crystal	space group	case	lab value	method	remark	result
orthorhombic AlGaB₂Sb₄	Amm2	-	-	r2SCAN meta-GGA	-	density ρ 5.377 g/cc; mean distance to the closest neighbouring atom 2.422 Å; unit cell dimension a 3.998 Å; b 7.995 Å; c 11.70 Å; ⟨d⟩ from the Sb site to its 4 NNs 2.482 Å
orthorhombic Th₂K₂Se₅	Cmcm	-	-	r2SCAN+rVV10	-	density ρ 5.34 g/cc; E_hull (compound itself excluded from the hull) 50 meV atom⁻¹; atomization energy per atom 4.98 eV per atom
amorphous Ta59Sc23Ti13La5 oxide	-	-	-	r2SCAN+rVV10	a learned potential made the glass	density ρ 6.66 g/cc
triclinic PbTi₈O₄₈C₁₅	P1	-	-	r2SCANh	-	density ρ 2.93 g/cc
monoclinic Hf₆GaN₃	P2₁/m	-	-	r2SCAN meta-GGA	-	density ρ 12.85 g/cc; E_hull (compound itself excluded from the hull) 104 meV atom⁻¹; atomization energy per atom 6.80 eV per atom; D(EF) 0.44 per eV per atom
monoclinic Dy₄Se₇	Pc	-	-	r2SCAN meta-GGA	-	density ρ 7.54 g/cc; E_hull (compound itself excluded from the hull) 41 meV atom⁻¹; D(EF) 0.06 per eV per atom
monoclinic WTiCa₂O₆	P2₁/c	-	-	r2SCAN+U	-	density ρ 5.83 g/cc; E_hull (compound itself excluded from the hull) 51 meV atom⁻¹
Ti2MgZnGa2	P-3m1	2 + 2 superlattice	-	r2SCAN meta-GGA	-	density ρ 5.624 g/cc; mean distance to the closest neighbouring atom 2.630 Å; unit cell dimension a 4.333 Å; c 11.80 Å; average distance between Zn and its 3 nearest neighbours 2.502 Å; average distance between Mg and its 3 nearest neighbours 2.503 Å
orthorhombic VIn₂O₅	Cmcm	-	VIn2O5 (Pnma): density = 6.52 g/cm³ (single crystal, measured density)	r2SCAN+U	-	density ρ 5.69 g/cc
a-As–Te (22 at.% As and 78 at.% Te)	-	-	-	r2SCAN+rVV10	-	density ρ 5.543 g/cc; CN_avg 2.373; average bond length 2.746 Å; ΔE_form 0.125 eV per atom
NaInGeO4	Pnma	-	-	r2SCAN meta-GGA	-	density ρ 5.12 g/cc; E_hull (compound itself excluded from the hull) -18 meV atom⁻¹; atomization energy per atom 4.60 eV per atom
trigonal Ti₄Si₂N₇	P-3m1	-	-	r2SCAN meta-GGA	-	density ρ 4.43 g/cc; E_hull (compound itself excluded from the hull) 61 meV atom⁻¹; atomization energy per atom 6.35 eV per atom; D(EF) 0.25 per eV per atom
a-Ge–Si–Te–Se (35 at.% Ge, 16 at.% Si, 14.7 at.% Te and 34.3 at.% Se)	-	-	-	a learned potential	-	density ρ 4.324 g/cc; number density 34.369 atoms/nm³; ⟨CN⟩ 3.048
tetragonal Al₂RuTc₄Mo₅W₂	P4/mmm	-	-	DFT (PBEsol)	-	density ρ 11.28 g/cc; E_hull (compound itself excluded from the hull) 34 meV atom⁻¹; D(EF) 0.65 per eV per atom
ScHf2Sb	Cmcm	-	-	r2SCAN+rVV10	-	density ρ 9.58 g/cc; E_hull (compound itself excluded from the hull) -33 meV atom⁻¹; atomization energy per atom 5.71 eV per atom; D(EF) 0.75 per eV per atom
monoclinic Ta₂S₅	C2/m	-	-	rev-vdW-DF2	-	density ρ 5.85 g/cc; E_hull (compound itself excluded from the hull) 52 meV atom⁻¹
orthorhombic IrPmSi₂	Cmcm	-	-	r2SCAN meta-GGA	-	density ρ 8.79 g/cc; E_hull (compound itself excluded from the hull) 5 meV atom⁻¹; D(EF) 0.44 per eV per atom
rhombohedral RhCo₂Si	R-3m	-	-	r2SCAN meta-GGA	-	density ρ 8.46 g/cc; E_hull (compound itself excluded from the hull) 38 meV atom⁻¹; atomization energy per atom 5.29 eV per atom; D(EF) 0.63 per eV per atom
tetragonal Cu₈YSr₃O₁₆	P-4	-	-	r2SCAN meta-GGA	-	density ρ 5.69 g/cc; E_hull (compound itself excluded from the hull) 8 meV atom⁻¹; atomization energy per atom 4.65 eV per atom; D(EF) 0.13 per eV per atom
tetragonal AlInZnSe₄	I-4	-	-	HSE06 hybrid DFT	-	density ρ 4.726 g/cc; mean distance to the closest neighbouring atom 2.440 Å; unit cell dimension a 5.783 Å; c 10.99 Å; average distance between Se and its 3 nearest neighbours 2.494 Å
a-Ge–As–Te (30 at.% Ge, 34 at.% As and 36 at.% Te)	-	-	-	r2SCAN+rVV10	a learned potential made the glass	density ρ 5.23 g/cc
rhombohedral SiP₂O₇	R-3	-	SiP2O7 (AIII, monoclinic, P21/c): density = 3.046 g/cm³ (single crystal, X-ray density, X-ray diffraction)	r2SCAN meta-GGA	-	density ρ 2.89 g/cc; E_hull (compound itself excluded from the hull) 7 meV atom⁻¹; atomization energy per atom 5.63 eV per atom
TaCuGa2	P4/mmm	-	-	r2SCAN meta-GGA	-	density ρ 10.95 g/cc; E_hull (compound itself excluded from the hull) 40 meV atom⁻¹; atomization energy per atom 4.58 eV per atom; D(EF) 0.20 per eV per atom
orthorhombic Sr2Si	Pnma	-	-	r2SCAN meta-GGA	-	density ρ 3.37 g/cc; E_hull (compound itself excluded from the hull) -35 meV atom⁻¹; atomization energy per atom 3.22 eV per atom